Calculated properties

formula; symmetry; functional; result
tetragonal Ca5Rh2Sn; I4/mcm; DFT-r2SCAN; "distance to the convex hull 0.0 meV/atom; cohesive energy of the solid 3.59 eV/atom; density of states at the Fermi energy 0.34 per eV per atom; bare electronic specific heat coefficient γ 6.40 mJ/(mol K²); ρ_calc 4.01 g/cm³; formation energy E_f calculated with spin–orbit coupling (SOC) -0.517 eV/atom"
triclinic Pd4PtAu5; P-1; DFT-r2SCAN; "distance to the convex hull 30 meV/atom; cohesive energy of the solid 3.99 eV/atom; density of states at the Fermi energy 0.61 per eV per atom; bare electronic specific heat coefficient γ 14.3 mJ/(mol K²); ρ_calc 16.46 g/cm³; formation energy E_f calculated with spin–orbit coupling (SOC) -0.079 eV/atom"
Sr2SnGe2; Cmmm; DFT-r2SCAN; "distance to the convex hull 36 meV/atom; cohesive energy of the solid 3.55 eV/atom; density of states at the Fermi energy 0.29 per eV per atom; bare electronic specific heat coefficient γ 3.45 mJ/(mol K²); ρ_calc 5.17 g/cm³; formation energy E_f calculated with spin–orbit coupling (SOC) -0.627 eV/atom"
orthorhombic VRh2Zn; Pmmm; DFT-r2SCAN; "distance to the convex hull 6 meV/atom; cohesive energy of the solid 4.76 eV/atom; density of states at the Fermi energy 0.45 per eV per atom; bare electronic specific heat coefficient γ 4.20 mJ/(mol K²); ρ_calc 9.95 g/cm³"
monoclinic CsCuPaS4; P2_1/m; r²SCAN+rVV10; "distance to the convex hull 24 meV/atom; cohesive energy of the solid 4.82 eV/atom; density of states at the Fermi energy 0.12 per eV per atom; bare electronic specific heat coefficient γ 1.89 mJ/(mol K²); ρ_calc 5.45 g/cm³; formation energy E_f calculated with spin–orbit coupling (SOC) -1.385 eV/atom"
orthorhombic V4MnRu; Cmmm; DFT-r2SCAN; "distance to the convex hull 42 meV/atom; cohesive energy of the solid 4.96 eV/atom; density of states at the Fermi energy 0.61 per eV per atom; bare electronic specific heat coefficient γ 8.64 mJ/(mol K²); ρ_calc 7.68 g/cm³"
CaCu2Zn4; I4/mmm; DFT-r2SCAN; "distance to the convex hull 48 meV/atom; cohesive energy of the solid 2.44 eV/atom; density of states at the Fermi energy 0.31 per eV per atom; bare electronic specific heat coefficient γ 5.11 mJ/(mol K²); ρ_calc 6.69 g/cm³"
Heusler ScPt2In; -; DFT-r2SCAN; "distance to the convex hull 12 meV/atom; cohesive energy of the solid 5.46 eV/atom; density of states at the Fermi energy 0.43 per eV per atom; bare electronic specific heat coefficient γ 4.04 mJ/(mol K²); ρ_calc 13.01 g/cm³; formation energy E_f calculated with spin–orbit coupling (SOC) -0.972 eV/atom"
tetragonal ZrMnRu2; P4/mmm; DFT-r2SCAN; "distance to the convex hull 14 meV/atom; cohesive energy of the solid 5.78 eV/atom; density of states at the Fermi energy 0.47 per eV per atom; bare electronic specific heat coefficient γ 4.44 mJ/(mol K²); ρ_calc 9.36 g/cm³"
Pt5ZnAs; P4/mmm; DFT-r2SCAN; "distance to the convex hull 0.0 meV/atom; cohesive energy of the solid 5.03 eV/atom; density of states at the Fermi energy 0.46 per eV per atom; bare electronic specific heat coefficient γ 7.56 mJ/(mol K²); ρ_calc 16.9 g/cm³; formation energy E_f calculated with spin–orbit coupling (SOC) -0.315 eV/atom"
triclinic Mg4Au2Ga3; P-1; DFT-r2SCAN; "distance to the convex hull 82 meV/atom; cohesive energy of the solid 2.75 eV/atom; density of states at the Fermi energy 0.28 per eV per atom; bare electronic specific heat coefficient γ 5.85 mJ/(mol K²); ρ_calc 6.83 g/cm³; formation energy E_f calculated with spin–orbit coupling (SOC) -0.301 eV/atom"
Ba2Sr2Zn3; R-3m; DFT-r2SCAN; "distance to the convex hull 61 meV/atom; cohesive energy of the solid 1.84 eV/atom; density of states at the Fermi energy 0.90 per eV per atom; bare electronic specific heat coefficient γ 14.91 mJ/(mol K²); ρ_calc 4.25 g/cm³"
tetragonal Pt8Zn2As; P4/mmm; DFT-r2SCAN; "distance to the convex hull 7 meV/atom; cohesive energy of the solid 5.01 eV/atom; density of states at the Fermi energy 0.76 per eV per atom; bare electronic specific heat coefficient γ 19.6 mJ/(mol K²); ρ_calc 17.36 g/cm³; formation energy E_f calculated with spin–orbit coupling (SOC) -0.320 eV/atom"
monoclinic SrZn11Ga; C2/m; DFT-r2SCAN; "distance to the convex hull 93 meV/atom; cohesive energy of the solid 1.73 eV/atom; density of states at the Fermi energy 0.20 per eV per atom; bare electronic specific heat coefficient γ 6.2 mJ/(mol K²); ρ_calc 6.99 g/cm³"
monoclinic La2IrCu; P2_1/m; DFT-r2SCAN; "distance to the convex hull 1 meV/atom; cohesive energy of the solid 5.26 eV/atom; density of states at the Fermi energy 0.74 per eV per atom; bare electronic specific heat coefficient γ 7.00 mJ/(mol K²); ρ_calc 9.06 g/cm³; formation energy E_f calculated with spin–orbit coupling (SOC) -0.530 eV/atom"
Cs3Pa3ZrTe8; R-3m; r²SCAN+rVV10; "distance to the convex hull 50 meV/atom; cohesive energy of the solid 4.41 eV/atom; density of states at the Fermi energy 0.52 per eV per atom; bare electronic specific heat coefficient γ 18.3 mJ/(mol K²); ρ_calc 6.06 g/cm³; formation energy E_f calculated with spin–orbit coupling (SOC) -1.138 eV/atom"
tetragonal CoAgZn2; P4/mmm; DFT-r2SCAN; "distance to the convex hull 52 meV/atom; cohesive energy of the solid 2.64 eV/atom; density of states at the Fermi energy 0.27 per eV per atom; bare electronic specific heat coefficient γ 2.52 mJ/(mol K²); ρ_calc 9.00 g/cm³"
monoclinic RhAu5; Cm; DFT-r2SCAN; "distance to the convex hull 89 meV/atom; cohesive energy of the solid 3.67 eV/atom; density of states at the Fermi energy 0.44 per eV per atom; bare electronic specific heat coefficient γ 6.24 mJ/(mol K²); ρ_calc 17.74 g/cm³; formation energy E_f calculated with spin–orbit coupling (SOC) 0.079 eV/atom"
CrCoNiRh; Pmmm; DFT-r2SCAN; "distance to the convex hull 65 meV/atom; cohesive energy of the solid 4.60 eV/atom; density of states at the Fermi energy 0.67 per eV per atom; bare electronic specific heat coefficient γ 6.36 mJ/(mol K²); ρ_calc 9.33 g/cm³"
orthorhombic Cu3GeO4; Pmn2_1; r²SCAN+U; "distance to the convex hull 91 meV/atom; density of states at the Fermi energy 0.08 per eV per atom; bare electronic specific heat coefficient γ 1.60 mJ/(mol K²); ρ_calc 5.88 g/cm³"
rhombohedral Sc4CoCu2Al; R-3m; DFT-r2SCAN; "distance to the convex hull 38 meV/atom; cohesive energy of the solid 4.34 eV/atom; density of states at the Fermi energy 0.63 per eV per atom; bare electronic specific heat coefficient γ 11.84 mJ/(mol K²); ρ_calc 4.73 g/cm³"
orthorhombic La2Mg4RhCu; Amm2; DFT-r2SCAN; "distance to the convex hull 0.0 meV/atom; cohesive energy of the solid 3.34 eV/atom; density of states at the Fermi energy 0.51 per eV per atom; bare electronic specific heat coefficient γ 9.60 mJ/(mol K²); ρ_calc 4.84 g/cm³"
orthorhombic LaCeGeSi; Amm2; DFT-r2SCAN; "distance to the convex hull 21 meV/atom; cohesive energy of the solid 4.95 eV/atom; density of states at the Fermi energy 0.63 per eV per atom; bare electronic specific heat coefficient γ 5.96 mJ/(mol K²); ρ_calc 6.15 g/cm³"
SrNi4Ga2; I4/mcm; DFT-r2SCAN; "distance to the convex hull 46 meV/atom; cohesive energy of the solid 4.03 eV/atom; density of states at the Fermi energy 0.84 per eV per atom; bare electronic specific heat coefficient γ 13.86 mJ/(mol K²); ρ_calc 7.34 g/cm³"